{"formula": "CrV2O7", "sg": "Pa-3", "xc": "r²SCAN+U", "conventional cell volume (Z = 4) [Å³]": 594.4}
{"formula": "O3-sodium chromite", "sg": "R3̄m, No. 166", "xc": "r²SCAN+U", "unit-cell volume (hexagonal axes) [Å³]": 121.9, "number of formula units Z": 3}
{"formula": "As₆Cr₇Cs₂", "sg": "C2/m, No. 12", "xc": "PBE", "volume of the unit cell (Z = 2) [Å³]": 650.1}
{"formula": "Al₃Sc₂Zn", "sg": "P6₃/mmc, No. 194", "xc": "vdW-DF3-opt2", "unit cell volume [Å³]": 209.1, "number of formula units Z": 2}